Simulation summary

crystal  space group  method  result
monoclinic Mg5Tl2In12Si5Sb2As2P20  C2, monoclinic  r2SCAN meta-GGA  unit cell volume 2386 Å³; number of atoms in the cell 96
tetragonal Ba2RuNbO6  P4/mmm, tetragonal  DFT (PBEsol)  unit cell volume (10 atoms) 130.6 Å³
tetragonal Cs2PdSe8  I4_1/acd, tetragonal  HSE06 hybrid DFT  unit cell volume 3131 Å³; number of formula units Z 8
trigonal GeSiCSn  P3m1, trigonal  PET-OMat-S (machine-learned potential)  unit cell volume (Z = 1) 75.96 Å³
hexagonal Mn3Co2Si3  P6_3/mcm, hexagonal  r2SCAN meta-GGA  unit cell volume (Z = 2) 189.9 Å³
orthorhombic MgCd2Se3  Imm2, orthorhombic  r2SCAN meta-GGA  unit cell volume (Z = 2) 335.3 Å³
orthorhombic TiMo  Cmme, orthorhombic  PET-MAD-S 1.6 (machine-learned potential)  unit cell volume (Z = 4) 130.0 Å³
hexagonal LaAuGa  P-6m2, hexagonal  r2SCAN meta-GGA  unit cell volume (Z = 1) 71.37 Å³; volume per atom 23.79 Å³
cubic ScFeCo2  Fm-3m, cubic  r2SCAN meta-GGA  unit cell volume (Z = 4) 212.3 Å³
orthorhombic Li2PdS2  Immm, orthorhombic  DFT (PBEsol)  unit cell volume 178.5 Å³; number of formula units Z 2; volume per atom 17.85 Å³
Bi(OH)2F  P21/m  HSE06 hybrid DFT  unit cell volume 130.2 Å³; number of atoms in the cell 12; volume per atom 10.85 Å³
Sn3SiO8  R-3  DFT (PBE)  unit cell volume (hexagonal axes) 375.8 Å³; number of atoms in the cell 36